Calculated properties

C6H9NO3 (Pca21) | r2SCAN+rVV10 | cell volume V (76 atoms) 653.6 Å³ | volume per atom 8.600 Å³
Janus SnSSe (P3m1, no. 156) | PET-MAD-S 1.6+D3(BJ) (machine-learned potential) | cell volume V 73.18 Å³ | number of atoms in the cell 3 | volume per atom 24.39 Å³
Ca2SbF (Pmmn) | DFT (r2SCAN) | unit cell volume (Z = 2) 202.8 Å³ | volume per atom 25.35 Å³
orthorhombic Li2BeCl4 (lithium beryllium chloride) (Fddd, no. 70) | DFT (r2SCAN) | volume of the unit cell (Z = 8) 1168 Å³
FePd3Pt (Cm) | MACE-MPA-0 (machine-learned potential) | unit cell volume (10 atoms) 149.2 Å³
trigonal Hf2SeS3 (P-3m1, no. 164) | r2SCAN+rVV10 | unit cell volume 277.9 Å³ | number of atoms in the cell 12 | volume per atom 23.16 Å³
rhombohedral In2GaAl2P5 (indium gallium aluminum phosphide) (R3m, no. 160) | DFT (PBEsol) | cell volume V (hexagonal axes, 30 atoms) 668.2 Å³ | volume per atom 22.27 Å³
rhombohedral CrNbCN (R3m, no. 160) | vdW-DF | cell volume V (hexagonal axes, 12 atoms) 125.5 Å³ | volume per atom 10.46 Å³